Computed values

Formula	Symmetry	Theory	Result
trigonal Gd₂PIBr	P3m1, trigonal	r2SCAN+rVV10	energy above the convex hull 4 meV atom⁻¹; cohesion energy 4.87 eV atom⁻¹; density of states at the Fermi level 0.28 per eV per atom; bare Sommerfeld coefficient 3.25 mJ/(mol K²); D_calc 6.23 g/cm³; ΔEf with SOC -1.851 eV atom⁻¹
tetragonal W₂AlSi₃ (tungsten aluminum silicide)	P4mm, tetragonal	r2SCAN	energy above the convex hull 11 meV atom⁻¹; cohesion energy 5.86 eV atom⁻¹; density of states at the Fermi level 0.32 per eV per atom; bare Sommerfeld coefficient 4.56 mJ/(mol K²); D_calc 9.59 g/cm³; ΔEf with SOC -0.253 eV atom⁻¹
monoclinic La₂Ru₂Al intermetallic	C2/c, monoclinic	r2SCAN	energy above the convex hull 42 meV atom⁻¹; cohesion energy 5.24 eV atom⁻¹; density of states at the Fermi level 0.39 per eV per atom; bare Sommerfeld coefficient 4.60 mJ/(mol K²); D_calc 7.56 g/cm³
monoclinic Tl₂NpBr₈ (thallium neptunium bromide)	C2/m, monoclinic	r2SCAN+rVV10	energy above the convex hull 105 meV atom⁻¹; cohesion energy 2.98 eV atom⁻¹; density of states at the Fermi level 0.31 per eV per atom; bare Sommerfeld coefficient 7.9 mJ/(mol K²); D_calc 5.65 g/cm³; ΔEf with SOC -1.008 eV atom⁻¹
tetragonal AgGa₂ intermetallic	I4/mcm, tetragonal	r2SCAN	energy above the convex hull 114 meV atom⁻¹; cohesion energy 2.74 eV atom⁻¹; density of states at the Fermi level 0.36 per eV per atom; bare Sommerfeld coefficient 2.55 mJ/(mol K²); D_calc 7.60 g/cm³
tetragonal Cu₄Au₄Sn intermetallic	I4/m, tetragonal	r2SCAN	energy above the convex hull 86 meV atom⁻¹; cohesion energy 3.60 eV atom⁻¹; density of states at the Fermi level 0.32 per eV per atom; bare Sommerfeld coefficient 6.84 mJ/(mol K²); D_calc 13.56 g/cm³; ΔEf with SOC 0.013 eV atom⁻¹
monoclinic NiFeBr₆ (nickel iron bromide)	C2/m, monoclinic	r2SCAN+U+rVV10	energy above the convex hull 125 meV atom⁻¹; density of states at the Fermi level 0.72 per eV per atom; bare Sommerfeld coefficient 13.60 mJ/(mol K²); D_calc 4.57 g/cm³
tetragonal CaIr₂Ge₂ (calcium iridium germanide)	I4/mmm, tetragonal	r2SCAN	energy above the convex hull 0.0 meV atom⁻¹; cohesion energy 5.55 eV atom⁻¹; density of states at the Fermi level 0.25 per eV per atom; bare Sommerfeld coefficient 2.90 mJ/(mol K²); D_calc 10.56 g/cm³; ΔEf with SOC -0.714 eV atom⁻¹
BaGa2AlGe	Imm2	r2SCAN	energy above the convex hull 84 meV atom⁻¹; cohesion energy 3.45 eV atom⁻¹; density of states at the Fermi level 0.26 per eV per atom; bare Sommerfeld coefficient 3.05 mJ/(mol K²); D_calc 5.50 g/cm³
cubic ScPtAs (scandium platinum arsenide)	F4̄3m, cubic	r2SCAN	energy above the convex hull 16 meV atom⁻¹; cohesion energy 5.45 eV atom⁻¹; density of states at the Fermi level 0.003 per eV per atom; bare Sommerfeld coefficient 0.024 mJ/(mol K²); D_calc 9.08 g/cm³; ΔEf with SOC -1.239 eV atom⁻¹
tetragonal Rh₂In₂Sn intermetallic	P4/mbm, tetragonal	r2SCAN	energy above the convex hull 129 meV atom⁻¹; cohesion energy 4.15 eV atom⁻¹; density of states at the Fermi level 0.41 per eV per atom; bare Sommerfeld coefficient 4.85 mJ/(mol K²); D_calc 9.86 g/cm³; ΔEf with SOC -0.357 eV atom⁻¹
orthorhombic Ti₄N (titanium nitride)	Cmmm, orthorhombic	r2SCAN	energy above the convex hull 32 meV atom⁻¹; cohesion energy 5.55 eV atom⁻¹; density of states at the Fermi level 0.51 per eV per atom; bare Sommerfeld coefficient 6.05 mJ/(mol K²); D_calc 4.68 g/cm³
orthorhombic Rh₃Si (rhodium silicide)	Pnma, orthorhombic	r2SCAN	energy above the convex hull 33 meV atom⁻¹; cohesion energy 5.78 eV atom⁻¹; density of states at the Fermi level 0.53 per eV per atom; bare Sommerfeld coefficient 4.96 mJ/(mol K²); D_calc 10.48 g/cm³
La2NiGe	Pnma	r2SCAN	energy above the convex hull 1 meV atom⁻¹; cohesion energy 4.78 eV atom⁻¹; density of states at the Fermi level 0.58 per eV per atom; bare Sommerfeld coefficient 5.52 mJ/(mol K²); D_calc 6.70 g/cm³
rhombohedral MgZn₇Ga₁₂ intermetallic	R3̄, rhombohedral	r2SCAN	energy above the convex hull 109 meV atom⁻¹; cohesion energy 2.22 eV atom⁻¹; density of states at the Fermi level 0.34 per eV per atom; bare Sommerfeld coefficient 15.8 mJ/(mol K²); D_calc 6.29 g/cm³
orthorhombic Y₂InSn intermetallic	Amm2, orthorhombic	r2SCAN	energy above the convex hull 18 meV atom⁻¹; cohesion energy 4.24 eV atom⁻¹; density of states at the Fermi level 0.67 per eV per atom; bare Sommerfeld coefficient 6.36 mJ/(mol K²); D_calc 6.12 g/cm³; ΔEf with SOC -0.768 eV atom⁻¹
tetragonal Y₄SnGe₂ (yttrium tin germanide)	I4̄2d, tetragonal	r2SCAN	energy above the convex hull 21 meV atom⁻¹; cohesion energy 4.88 eV atom⁻¹; density of states at the Fermi level 0.08 per eV per atom; bare Sommerfeld coefficient 1.40 mJ/(mol K²); D_calc 5.63 g/cm³; ΔEf with SOC -0.951 eV atom⁻¹
cubic YCu₃Ni₄O₁₂ (yttrium copper nickel oxide)	Im3̄, cubic	r2SCAN+U	energy above the convex hull 38 meV atom⁻¹; density of states at the Fermi level 0.17 per eV per atom; bare Sommerfeld coefficient 8.0 mJ/(mol K²); D_calc 6.32 g/cm³
GdRu2SiC	Cmcm	r2SCAN	energy above the convex hull 0.0 meV atom⁻¹; cohesion energy 6.44 eV atom⁻¹; density of states at the Fermi level 0.44 per eV per atom; bare Sommerfeld coefficient 5.25 mJ/(mol K²); D_calc 8.78 g/cm³
La2PdPt3As4	P-4m2	r2SCAN	energy above the convex hull 39 meV atom⁻¹; cohesion energy 5.10 eV atom⁻¹; density of states at the Fermi level 0.26 per eV per atom; bare Sommerfeld coefficient 6.1 mJ/(mol K²); D_calc 10.65 g/cm³; ΔEf with SOC -1.034 eV atom⁻¹
tetragonal Ba₂PdGa₃Al₄ intermetallic	P4̄m2, tetragonal	r2SCAN	energy above the convex hull 67 meV atom⁻¹; cohesion energy 3.59 eV atom⁻¹; density of states at the Fermi level 0.46 per eV per atom; bare Sommerfeld coefficient 10.9 mJ/(mol K²); D_calc 5.19 g/cm³
trigonal Y₂MgPd₃ intermetallic	P3̄m1, trigonal	r2SCAN	energy above the convex hull 31 meV atom⁻¹; cohesion energy 4.53 eV atom⁻¹; density of states at the Fermi level 0.48 per eV per atom; bare Sommerfeld coefficient 6.84 mJ/(mol K²); D_calc 7.28 g/cm³
tetragonal La₂Au₃Al₄Ge (lanthanum gold aluminum germanide)	P4̄m2, tetragonal	r2SCAN	energy above the convex hull 0.0 meV atom⁻¹; cohesion energy 4.42 eV atom⁻¹; density of states at the Fermi level 0.34 per eV per atom; bare Sommerfeld coefficient 8.0 mJ/(mol K²); D_calc 8.42 g/cm³; ΔEf with SOC -0.814 eV atom⁻¹
hexagonal V₄ZnSnC₂ (vanadium zinc tin carbide)	P6̄m2, hexagonal	r2SCAN	energy above the convex hull 51 meV atom⁻¹; cohesion energy 5.21 eV atom⁻¹; density of states at the Fermi level 0.41 per eV per atom; bare Sommerfeld coefficient 7.76 mJ/(mol K²); D_calc 6.74 g/cm³; ΔEf with SOC -0.382 eV atom⁻¹